First-principles data

At the PBE level, NaCl-type cerium(III) nitride shows a unit cell volume of 129.0 Å³ and a number of atoms in the cell of 8.
According to HSE06, rubidium triiodoplumbate in R-3c has a unit cell volume (hexagonal axes) of 1454 Å³, a number of atoms in the cell of 30 and a volume per atom of 48.47 Å³.